| Crystal | Symmetry | Theory | Magnetic moment per formula unit [μB] |
|---|---|---|---|
| B2 Hf1 Hg1 O6 | R-3 | r²SCAN | 0.00 |